Task: estimate the r²SCAN result for langasite-type Ca3Ga3O14Si2Ta.
Answer: rms displacement along one axis at 0 K (Ca) 0.056 Å, rms displacement along one axis at 0 K (Ga) 0.038 Å, rms displacement along one axis at 0 K (Ta) 0.029 Å, rms displacement along one axis at 0 K (Si) 0.043 Å and rms displacement along one axis at 0 K (O) 0.059 Å

Q: What does r²SCAN give for CoGa8Y2 [P4/mmm]?
A: The rms displacement along one axis at 0 K (Y) is 0.036 Å, the rms displacement along one axis at 0 K (Co) is 0.040 Å and the rms displacement along one axis at 0 K (Ga) is 0.047 Å.

Task: estimate the r²SCAN result for double perovskite Ca2InO6Os.
Answer: rms displacement along one axis at 0 K (Ca) 0.048 Å, rms displacement along one axis at 0 K (In) 0.032 Å, rms displacement along one axis at 0 K (Os) 0.025 Å and rms displacement along one axis at 0 K (O) 0.057 Å

Q: What does r²SCAN give for K2O7S2 [C2/c]?
A: The rms displacement along one axis at 0 K (K) is 0.065 Å, the rms displacement along one axis at 0 K (S) is 0.050 Å and the rms displacement along one axis at 0 K (O) is 0.071 Å.

Q: What does r²SCAN give for CuMgSe3Y [P2_1/m]?
A: The rms displacement along one axis at 0 K (Y) is 0.042 Å, the rms displacement along one axis at 0 K (Cu) is 0.051 Å, the rms displacement along one axis at 0 K (Mg) is 0.062 Å and the rms displacement along one axis at 0 K (Se) is 0.043 Å.

Q: What does r2SCAN+U give for NiAuF6 [R-3]?
A: The rms displacement along one axis at 0 K (Ni) is 0.041 Å, the rms displacement along one axis at 0 K (Au) is 0.030 Å and the rms displacement along one axis at 0 K (F) is 0.064 Å.

Task: estimate the r²SCAN result for albite (AlNaO8Si3).
Answer: rms displacement along one axis at 0 K (Na) 0.080 Å, rms displacement along one axis at 0 K (Al) 0.045 Å, rms displacement along one axis at 0 K (Si) 0.042 Å and rms displacement along one axis at 0 K (O) 0.061 Å

Task: estimate the r²SCAN result for Li2ZnBr4 [Pnma].
Answer: rms displacement along one axis at 0 K (Li) 0.117 Å, rms displacement along one axis at 0 K (Zn) 0.053 Å and rms displacement along one axis at 0 K (Br) 0.053 Å

Task: estimate the r²SCAN result for BaLu2O4 [Fd-3m].
Answer: rms displacement along one axis at 0 K (Ba) 0.036 Å, rms displacement along one axis at 0 K (Lu) 0.030 Å and rms displacement along one axis at 0 K (O) 0.057 Å

Q: What does r²SCAN give for BS3Tl [P2_1/c]?
A: The rms displacement along one axis at 0 K (Tl) is 0.053 Å, the rms displacement along one axis at 0 K (B) is 0.061 Å and the rms displacement along one axis at 0 K (S) is 0.058 Å.

Task: estimate the r²SCAN result for CuMgO7P2 [P-1].
Answer: rms displacement along one axis at 0 K (Cu) 0.044 Å, rms displacement along one axis at 0 K (Mg) 0.051 Å, rms displacement along one axis at 0 K (P) 0.039 Å and rms displacement along one axis at 0 K (O) 0.057 Å

Q: What does r²SCAN give for CrB-type AlZr [Cmcm]?
A: The rms displacement along one axis at 0 K (Zr) is 0.037 Å and the rms displacement along one axis at 0 K (Al) is 0.051 Å.